Task: estimate the r²SCAN result for a random alloy of Gd0.875Y0.125AlO3 in Pnma.
Answer: regular-solution interaction parameter 0.035 eV per shared site, density 7.18 g/cm³ and deviation from Vegard's law, (V − V_Vegard)/V_Vegard 0.0 %